Calculated properties

Formula & Space group & System & Method & Magnetic moment [Bohr magnetons per atom] \\
\hline
TiZr$_{2}$NS$_{2}$ & P6$_{3}$/mmc & - & r2SCAN & 0.00 \\
Cr$_{4}$Sr$_{3}$O$_{7}$ & I4/mmm & - & r2SCAN+U & 0.00 \\
Fe$_{2}$NaCsO$_{4}$ & P2$_{1}$ & - & PBE & 0.00 \\
MoFe$_{2}$O$_{6}$ & P4$_{2}$/mnm & - & r2SCAN+U & 0.00 \\
V$_{2}$GdB$_{6}$ & P6/mmm & - & r2SCAN & 0.76 \\
NaMgSb & R-3m & - & optB86b-vdW & 0.00 \\
MgAl3Ge & P4/nmm & - & r2SCAN & 0.00 \\
LuTlSe$_{2}$ & R-3m & - & r2SCAN+rVV10 & 0.00 \\
full-Heusler SnNi$_{2}$Ti & - & on the lattice of ScNi2Sn & MS2 & 0.00 \\
TcTi$_{2}$ & P4/mmm & - & r2SCAN & 0.00 \\
ScCoCsTe$_{3}$ & Cmcm & - & r2SCAN & 0.00 \\
MoO$_{3}$H & Ama2 & - & r2SCAN+rVV10 & 0.00 \\
LiZnP & P4/nmm & - & r2SCAN & 0.00 \\
Ta$_{2}$RbPSe$_{2}$ & P6$_{3}$/mmc & - & r2SCAN+rVV10 & 0.00 \\
MnCs$_{2}$O$_{3}$ & C2/m & - & r2SCAN+U & 0.00 \\
InI3 & P21/c & - & r2SCAN+rVV10 & 0.00 \\
UMnCd$_{2}$O$_{6}$ & C2/c & - & PBE+U & 0.00 \\
Tl2Po2O5 & I-4m2 & - & r2SCAN+rVV10 & 0.00 \\
Mg$_{2}$Ca$_{3}$Li$_{6}$O$_{8}$ & R3m & - & r2SCAN & 0.00 \\
Ba2GdTaSe6 & P21/c & - & PBE & 0.70 \\
Lu$_{4}$C$_{3}$ & I-43d & - & r2SCAN & 0.00 \\
PtNaAs & P6$_{3}$/mcm & - & r2SCAN & 0.00 \\
ThCdN$_{2}$ & R-3m & - & r2SCAN & 0.00 \\
SrBe2P2 & I4/mmm & - & r2SCAN & 0.00 \\